formula & symmetry & case & method & calculated band gap [eV] \\
\hline
BaBi$_{2}$O$_{4}$ & C2/m, no. 12 & biaxially strained by +1.2% in the (100) plane & HSE06+D3(BJ) & 3.66 \\
Lu$_{6}$Al$_{2}$O & Fm-3m, no. 225 & - & r²SCAN & 0.00 \\